Calculated properties

With DFT-PBEsol, we obtain for CaRu2SiP [I4mm] (remark: without LO-TO splitting) an ω$_{max}$(Γ) of 387 1/cm.

With DFT-PBEsol, we obtain for GdAuZn$_2$Ga [I-4m2] (remark: without LO-TO splitting) an ω$_{max}$(Γ) of 256 1/cm.

With DFT-PBEsol, we obtain for Hf$_2$TaCN [R3m] (remark: without LO-TO splitting) an ω$_{max}$(Γ) of 604 1/cm.

With r2SCAN+rVV10, we obtain for Ca$_5$Se$_4$S [Immm] (remark: without LO-TO splitting) an ω$_{max}$(Γ) of 272 1/cm.

With PET-OMAD-S (machine-learned potential), we obtain for Hg$_2$Mg$_5$S$_4$Se$_3$ [R3m] (remark: without LO-TO splitting) an ω$_{max}$(Γ) of 366 1/cm.

Calculations on Mo$_4$Pt$_3$Rh [Cmm2] with PET-OMat-S (machine-learned potential) (remark: without LO-TO splitting) yield an ω$_{max}$(Γ) of 228 1/cm.

With GAM, we obtain for Ga3Al3P2Sb4 [P3m1] (+1.5% uniaxial strain along [11-20]) (remark: without LO-TO splitting) an ω$_{max}$(Γ) of 408 1/cm.

Calculations on Hg$_4$ZnSe$_2$Te$_3$ [R3m] ((11-20) in-plane biaxial strain of -3%) with DFT-r2SCAN (remark: without LO-TO splitting) yield an ω$_{max}$(Γ) of 188 1/cm.

With DFT-PBEsol, we obtain for Rh4Sn3Pb5 [P-43m] (remark: without LO-TO splitting) an ω$_{max}$(Γ) of 158 1/cm.

Calculations on Ca5Si3 [I4/mcm] with DFT-r2SCAN (remark: without LO-TO splitting) yield an ω$_{max}$(Γ) of 384 1/cm.

With r2SCAN+rVV10, we obtain for GeSb$_4$S$_7$ [P-3m1] (remark: has imaginary modes; without LO-TO splitting) an ω$_{max}$(Γ) of 292 1/cm.

With r2SCAN+D3(BJ), we obtain for K2HfTeO6 [Fm-3m] (remark: without LO-TO splitting) an ω$_{max}$(Γ) of 861 1/cm.

With DFT-PBEsol, we obtain for In$_2$GaAlP$_4$ [Pm] (uniaxial strain ε = -3% along [010]) (remark: without LO-TO splitting) an ω$_{max}$(Γ) of 422 1/cm.

With Stillinger-Weber (force field), we obtain for Cd$_4$SSe$_3$ [Pm] (+1.6% biaxial strain parallel to (001), zero out-of-plane strain) (remark: without LO-TO splitting) an ω$_{max}$(Γ) of 346 1/cm.

With DFT-PBEsol, we obtain for NbSi2 [Cmcm] (remark: without LO-TO splitting) an ω$_{max}$(Γ) of 444 1/cm.

With DFT-r2SCAN, we obtain for Ba6ZnRu2O12 [C2/m] (remark: without LO-TO splitting) an ω$_{max}$(Γ) of 694 1/cm.

Calculations on Co$_{12}$Ag$_3$Pd [P-6m2] with EAM (force field) (remark: without LO-TO splitting) yield an ω$_{max}$(Γ) of 297 1/cm.

With PET-OMat-S (machine-learned potential), we obtain for Sc$_2$AgZn [Cmcm] (remark: without LO-TO splitting) an ω$_{max}$(Γ) of 216 1/cm.

Calculations on RbMgCrBr$_6$ [P312] with PET-OMat-S (machine-learned potential) (remark: without LO-TO splitting) yield an ω$_{max}$(Γ) of 277 1/cm.

With DFT-PBEsol, we obtain for Sc$_2$Zr$_2$CoNiZn$_2$ [I4mm] (under an applied pressure of 8 GPa) (remark: without LO-TO splitting) an ω$_{max}$(Γ) of 284 1/cm.

With DFT-r2SCAN, we obtain for ZrGa [I4$_1$/amd] (remark: without LO-TO splitting) an ω$_{max}$(Γ) of 254 1/cm.

With r2SCAN+rVV10, we obtain for NdSBr [P2$_1$/c] (remark: without LO-TO splitting) an ω$_{max}$(Γ) of 326 1/cm.

Calculations on SnGe$_6$Si [I-4] (+3% biaxial strain parallel to (001), zero out-of-plane strain) with DFT-PBEsol (remark: without LO-TO splitting) yield an ω$_{max}$(Γ) of 334 1/cm.

Calculations on tetragonal SrHfO3 [I4/mcm] (+4.5% biaxial strain in the (100) plane, other dimensions held) with DFT-r2SCAN (remark: without LO-TO splitting) yield an ω$_{max}$(Γ) of 745 1/cm.

Calculations on Rb$_2$KMoF$_6$ [Fm-3m] with r2SCAN+U (remark: has imaginary modes; without LO-TO splitting) yield an ω$_{max}$(Γ) of 546 1/cm.

With DFT-r2SCAN, we obtain for GeSi$_2$ [Imma] (remark: without LO-TO splitting) an ω$_{max}$(Γ) of 504 1/cm.

Calculations on TlUS$_3$ [Pm-3m] with r2SCAN+rVV10 (remark: has imaginary modes; without LO-TO splitting) yield an ω$_{max}$(Γ) of 301 1/cm.

Calculations on a two-dimensional crystal of tungsten disulfide (WS$_2$) (biaxial strain ε$_∥$ = +0.5%) with Stillinger-Weber (force field) (remark: without LO-TO splitting) yield an ω$_{max}$(Γ) of 486 1/cm.

With HSE06+D3(BJ), we obtain for C$_8$H$_6$F$_3$NO [P-1] (under an applied pressure of 1.5 GPa) (remark: without LO-TO splitting) an ω$_{max}$(Γ) of 3502 1/cm.

With r2SCAN+rVV10, we obtain for Be$_2$(BO$_3$)(OH)·H$_2$O [P1] (remark: without LO-TO splitting) an ω$_{max}$(Γ) of 3616 1/cm.

With DFT-PBEsol, we obtain for TaNb$_5$ [C2/m] (remark: without LO-TO splitting) an ω$_{max}$(Γ) of 199 1/cm.

With DFT-r2SCAN, we obtain for PdGa5 [I4/mcm] (remark: without LO-TO splitting) an ω$_{max}$(Γ) of 264 1/cm.